First-principles data

When LaCuGa4Ge2 (P4/mmm) is calculated with GGA-PBEsol, the heat of formation is -0.3 eV/atom. We ran MACE-MPA-0 (machine-learned potential) on rock salt scandium antimonide (Fm-3m) (biaxially strained by +1% in the (110) plane) and found that its lowest Γ-point phonon frequency excluding acoustic modes (imaginary reported as negative) is 182.7 cm⁻¹. We ran GGA-PBE on ferrous fluoride (FeF2) (Pbca) and found that its volumetric mass density is 4.47 g cm⁻³, its formation energy ΔEcp relative to the most competing phases is 96 meV/atom and its atomisation energy per atom is 4.27 eV/atom. In experiments on FeF2 (P42/mnm), the cohesive energy is 4.29 eV per atom (heats of formation). In experiments on FeF2 (rutile, P42/mnm), the density is 4.28 g/cm³. We ran r2SCAN+rVV10 on NaLa3I4 (P63mc) and found that its net magnetic moment μ is 0.2 Bohr magnetons per atom. When RbAuI2Br2 (P2_1/c) is calculated with r2SCAN+rVV10, the net magnetic moment μ is 0.0 Bohr magnetons per atom. When chromium difluoride (CrF2) (P2_1/c) is calculated with r2SCAN+U, the net magnetic moment μ is 1.3 Bohr magnetons per atom. When CaBiO2Cl (I4mm) is calculated with HSE, the computed Eg is 3.4 eV. We ran r²SCAN on YNiAl4Ge2 (R-3m) and found that its volume per atom is 18 Å3/atom.